Calculated properties

| Formula | Symmetry | Case | Method | Remark | Calculated E_g [eV] |
|---|---|---|---|---|---|
| Sm2DyErN4 | P2/m | - | hybrid DFT (HSE06) | 4f levels left out | 0.7 |
| Sc2MnAgC | P4/mmm | +2.25% shear strain between [001] and [110] | revTPSS | - | 0.0 |
| V4(P4O13)(PO4)(P2O7) | P-1 | - | hybrid DFT (HSE06) | - | 1.5 |
| La2Te2S | Cmc21 | - | hybrid DFT (HSE06) | - | 1.9 |